Simulation summary

[r²SCAN+rVV10] monoclinic K₂Cr₂GeSe₆ (#12): mean atomic volume = 24.9 Å³/atom
[r²SCAN+U+rVV10 shifted to the HSE06 gap] rhombohedral K₃Na₈Fe(NO₃)₂(SO₄)₆·6H₂O (#148): index of refraction at 589 nm for light polarized perpendicular to the c-axis = 1.56, refractive index for 589 nm light polarised parallel to the c-axis = 1.51 [experiment: refractive index 1.502 (ungemachite, at 589 nm, in the basal plane), refractive index 1.449 (ungemachite, at 589 nm, along c)]
[DFT (r2SCAN)] orthorhombic Y₃CoGe₂ (#62): electric field gradient Vzz at Co = 9.13 ×10²¹ V/m², ηQ(Co) = 0.04, magnitude of e²qQ/h at the Co site = 92.7 MHz, frequency of the uppermost Co NQR line = 19.9 MHz
[SevenNet-l3i5 (machine-learned potential)] tetragonal SrAg₆Sn₂ (#123) (remark: doubtful: it relaxed to a cell whose proportions differ from the given one's by over 8%): ΔHf = -0.16 eV/atom
[DFT (r2SCAN)] orthorhombic La₂YAgS₅ (#36): mean phonon frequency ⟨ω⟩ for Ag atoms = 77 1/cm, mean phonon frequency ⟨ω⟩ for La atoms = 102 1/cm, mean phonon frequency ⟨ω⟩ for Y atoms = 147 1/cm, mean phonon frequency ⟨ω⟩ for S atoms = 222 1/cm
[r²SCAN+rVV10 with HSE06 band edges] orthorhombic Rb₂Mg₅As₄ (#63), substitutional lithium impurity at the magnesium site, Wyckoff 4c, x = 0, y = 0.01, z = 0.25, in the chemical potential limit that most favors the defect (remark: further charges may be stable): ΔEf(q = 0) with the Fermi energy at the VBM = 0.78 eV, ΔEf(q = -1) with the Fermi energy at the VBM = 1.32 eV
[DFT (r2SCAN)] cubic Nb₆RhIr (#200): ε2 at 0.5 eV excluding the intraband (Drude) term = 100, ε2 at 0.75 eV excluding the intraband (Drude) term = 80, ε2 at 1 eV excluding the intraband (Drude) term = 64, ε2 at 1.25 eV excluding the intraband (Drude) term = 50, ε2 at 1.5 eV excluding the intraband (Drude) term = 51, ε2 at 2 eV excluding the intraband (Drude) term = 36
[hybrid DFT (HSE06)] orthorhombic GaAl₂NP₂ (#44), P = 6 GPa: calculated band gap Eg = 1.29 eV